CaMgCu4 (F-43m) | DFT (r2SCAN) | bulk modulus: 86 GPa
triclinic C14H14B2N2O12Pt (P-1, #2) | r²SCAN+rVV10 | mean electron mass: 7.80 electron masses
orthorhombic boron thiophosphate (I222, #23) | r²SCAN and r²SCAN+rVV10 | refractive indices for light polarised (along a): 2.405 | refractive indices for light polarised (along b): 1.891 | refractive indices for light polarised (along c): 1.961
half-Heusler VCoGe | DFT (r2SCAN) | mean electron mass: 0.50 electron masses
hexagonal CaAlSi (P63/mmc, #194) | DFT (r2SCAN) | absorption of a small sphere in water (400 to 700 nm): 14 μm²/μm³ | absorption of a small sphere in water (700 to 1350 nm): 6.0 μm²/μm³
cubic lanthanum titanium trioxide (210) (Pm-3m, #221), top layer LaO, then TiO2 and, on the other side, top layer TiO2, then LaO | DFT (r2SCAN) | mean surface energy: 1.36 J/m² | mean tensile surface stress averaged over directions: 1.9 N/m
triclinic K2GaTiCl6 (P-1, #2) | r²SCAN+U+rVV10 | nearest neighbours (Ti–Cl): 2.41 Å | nearest neighbours (Ga–Cl): 2.86 Å | nearest neighbours (K–Cl): 3.14 Å
Ag5Al3 (Cmmm) | DFT-PBEsol | resistivity at 300 K: 8.9 μΩ cm
CoMn3O8 (P63mc) | r²SCAN+U | mean phonon frequency (Co): 334 cm-1 | mean phonon frequency (Mn): 339 cm-1 | mean phonon frequency (O): 499 cm-1
β-SnF2 (P212121), holes | HSE06 with spin–orbit coupling | Seebeck coefficient at 600 K (doping 1e+18 per cm³): 620 μV/K | Seebeck coefficient at 600 K (doping 1e+19 per cm³): 422 μV/K | Seebeck coefficient at 600 K (doping 1e+20 per cm³): 231 μV/K | Seebeck coefficient at 600 K (doping 1e+21 per cm³): 80 μV/K
amorphous indium silicon zinc oxide (Si/(In+Si+Zn) = 0.21, Zn/(In+Si+Zn) = 0.09) | r²SCAN+rVV10 (remark: a learned potential made the glass; this method failed its lab check; its conductivities tend to be low) | Allen-Feldman thermal conductivity (100 K): 0.406 W/(m K) | Allen-Feldman thermal conductivity (150 K): 0.522 W/(m K) | Allen-Feldman thermal conductivity (200 K): 0.599 W/(m K) | Allen-Feldman thermal conductivity (250 K): 0.652 W/(m K) | Allen-Feldman thermal conductivity (400 K): 0.734 W/(m K) | Allen-Feldman thermal conductivity (500 K): 0.759 W/(m K)
monoclinic Cs2TlPaBr8 (P2/m, #10) | r²SCAN+rVV10 | energy above hull: 131 meV/atom | cohesive energy: 3.45 eV/atom | density: 4.28 g/cm³ | formation energy with spin-orbit coupling: -1.557 eV/atom
BiGaO3 (R3c), electrons | HSE06 with spin–orbit coupling | highest power factor over relaxation time (300 K): 9.7 ×10¹⁰ W/(m K² s) | highest power factor over relaxation time (600 K): 25 ×10¹⁰ W/(m K² s) | highest power factor over relaxation time (900 K): 41 ×10¹⁰ W/(m K² s)
orthorhombic Pb2HgUO8 (210) (Pmmm, #47) | DFT (r2SCAN) | work function: 6.73 eV
orthorhombic V2RuB2 (Cmmm, #65) | DFT (r2SCAN) | volume: 9.9 Å³ per atom
olivine-type Mg2SiSe4, Si_Se defect, 8d site (0.17, 0.52, 0.25) | hybrid DFT (HSE06) (remark: further charges may be stable) | transition level above valence band (+4/+2): 0.14 eV | transition level below conduction band (+4/+2): 2.93 eV | transition level above valence band (+2/+1): 1.20 eV | transition level below conduction band (+2/+1): 1.87 eV | transition level above valence band (+1/0): 1.38 eV | transition level below conduction band (+1/0): 1.69 eV
tetragonal Ca2PtH4 (I4/mmm, #139) | DFT (LDA) | volume: 11.3 Å³ per atom
Sr2NiMoO6 (I4/m), neutral Ni vacancy, Ni-rich | r²SCAN+U | change of net moment: 0.0 μB
orthorhombic PtAu4 (Cmmm, #65) | DFT (r2SCAN) | absorption of a small sphere in water (400 to 700 nm): 22 μm²/μm³ | absorption of a small sphere in water (700 to 1350 nm): 4.8 μm²/μm³
orthorhombic PbSbO2Cl (Cmcm, #63), hole transport | r²SCAN with spin–orbit coupling | Seebeck coefficient at 600 K (doping 1e+18 per cm³): 686 μV/K | Seebeck coefficient at 600 K (doping 1e+19 per cm³): 488 μV/K | Seebeck coefficient at 600 K (doping 1e+20 per cm³): 291 μV/K | Seebeck coefficient at 600 K (doping 1e+21 per cm³): 116 μV/K
tetragonal La5InSn2 (I4/mcm, #140) | DFT (r2SCAN) | states at the Fermi level per eV per atom of its element (La 5d): 0.79 | states at the Fermi level per eV per atom of its element (La 4f): 0.068 | states at the Fermi level per eV per atom of its element (In 5s): 0.018 | states at the Fermi level per eV per atom of its element (In 5p): 0.28 | states at the Fermi level per eV per atom of its element (Sn 5s): 0.009 | states at the Fermi level per eV per atom of its element (Sn 5p): 0.12
ZrRu3Si2 (P6/mmm) | DFT (r2SCAN) | bulk modulus: 224 GPa
InSbO3 (R-3) | r²SCAN+rVV10 | field gradient Vzz (In): 2.38 ×10²¹ V/m² | field gradient's asymmetry (In): 0.00 | quadrupole coupling size (In): 44.5 MHz | highest NQR line (In): 7.41 MHz | field gradient Vzz (Sb): -32.1 ×10²¹ V/m² | field gradient's asymmetry (Sb): 0.00
monoclinic C10H16CoN2O4S4 (P21/c, #14) | hybrid DFT (HSE06) | computed band gap: 3.75 eV